{"compound": "Br6Ga2Ra", "space_group": "R3, rhombohedral", "method": "HSE06+D3(BJ)", "unit cell volume (hexagonal axes, Z = 3) [Å³]": 953.0}